With DFT (PBE), we obtain for CrB-type BV a magnetic moment of 0.00 μB/formula unit. With DFT (r2SCAN), we obtain for trigonal Al₂Cu₂Zn in P-3m1, trigonal a total magnetic moment per formula unit of 0.00 μB. Calculations on Na2Ag2F13 in P1 with DFT (r2SCAN) yield a total magnetic moment of 1.00 μB/formula unit. Calculations on tetragonal Ca₂Na₂O₁₀Ta₃ in I4/mmm, tetragonal with DFT (r2SCAN) yield a net magnetic moment of 0.00 μB/formula unit. Calculations on orthorhombic Be₅C₂N₂Si in Pmmn, orthorhombic with DFT (r2SCAN) yield a total magnetic moment of 0.00 μB per formula unit. Calculations on B2 NiTi in Pm-3m, cubic with B3LYP yield a total magnetic moment of 2.0 μB per formula unit. Calculations on trigonal Br₆HfTi in P-31m, trigonal with r²SCAN+D3(BJ) (remark: doubtful: the k-mesh, or the interpolation on it, may be too coarse; another spin order may be lower) yield a total magnetic moment per formula unit of 0.57 μB. Calculations on TlCuO in P4/nmm with r²SCAN+rVV10 yield a total magnetic moment per formula unit of 0.00 Bohr magnetons. With r²SCAN+rVV10, we obtain for cubic BiCa₃Cl₃ in Pm-3m, cubic a net magnetic moment of 0.00 μB/formula unit. Calculations on orthorhombic Ga₃Mn₂NaO₈ in Pmna, orthorhombic with DFT (r2SCAN) yield a net magnetic moment of 0.00 μB/formula unit. With DFT (PBE), we obtain for RhPd8Pb in P4/m a net magnetic moment of 0.00 μB/formula unit. Calculations on tetragonal Bi₂CaLa₂ in I4/mmm, tetragonal with r²SCAN+rVV10 yield a total magnetic moment of 0.00 μB/formula unit. With r²SCAN+rVV10, we obtain for tetragonal AgS₂Sc in I4₁md, tetragonal a total magnetic moment of 0.00 μB/formula unit. Calculations on Heusler FeCo2In in Fm-3m with DFT (LDA) yield a total magnetic moment per formula unit of 5.07 Bohr magnetons. With DFT (r2SCAN), we obtain for cubic CuFeRh₂ in Fm-3m, cubic a total spin moment of 0.00 μB per formula unit. Calculations on trigonal Ge₂Hf₂SeTe₅ in P3m1, trigonal with r²SCAN+rVV10 yield a total magnetic moment per formula unit of 0.00 μB. Calculations on hexagonal Ba₃C₃CoN₃ in P6₃/m, hexagonal with DFT (r2SCAN) yield a total magnetic moment of 0.00 μB/formula unit. Calculations on rhombohedral HfMgO₃ in R3c, rhombohedral with r²SCAN0 yield a magnetic moment of 0.00 μB per formula unit. Calculations on tetragonal Be₂GeN₄Si in I-4, tetragonal with DFT (r2SCAN) yield a net magnetic moment of 0.00 μB per formula unit. Calculations on hexagonal As₄Rh₆Sr in P-6m2, hexagonal with DFT (r2SCAN) yield a net moment of 0.00 μB/formula unit. Calculations on trigonal CrO₈RbSe₂ in P-3, trigonal with LDA+U (remark: other calculations of this phase find no net moment) yield a total spin moment of 3.0 μB per formula unit. Calculations on hexagonal GeIn₂Te₄ in P6₃/mmc, hexagonal with r²SCAN+rVV10 yield a magnetic moment of 0.00 μB/formula unit. With OFR2, we obtain for cubic perovskite BaO₃Ru in Pm-3m, cubic (remark: doubtful) a M_tot of 1.92 μB per formula unit. Calculations on monoclinic Br₂In₂S₄Zr in C2/m, monoclinic with r²SCAN+rVV10 yield a M_tot of 0.00 μB per formula unit. Calculations on BaV6S8 in R-3 with DFT (r2SCAN) yield a magnetic moment of 0.00 μB/formula unit. Calculations on orthorhombic La₃Ni₂Sn₃ in Cmcm, orthorhombic with DFT (PBEsol) yield a M_tot of 0.00 μB per formula unit. Calculations on tetragonal AlMn₅Pb₂ in I4/mmm, tetragonal with PBEsol+SOC (remark: another spin order may be lower) yield a net magnetic moment of 13.19 μB/formula unit. Calculations on BaC6Te in R3c with DFT (r2SCAN) yield a magnetic moment per formula unit of 0.00 μB. With DFT (r2SCAN), we obtain for cubic BaO₂₄Sr₇Ti₈ in Pm-3m, cubic a magnetic moment per formula unit of 0.00 μB. Calculations on Co2NiIr2 in P-1 with DFT (r2SCAN) yield a net magnetic moment of 5.46 μB per formula unit. With r²SCAN+rVV10, we obtain for Nb4SiTe4 in Pbam a magnetic moment of 0.00 μB per formula unit. With HSEsol, we obtain for GeS2 in P42/nmc a M_tot of 0.00 μB per formula unit.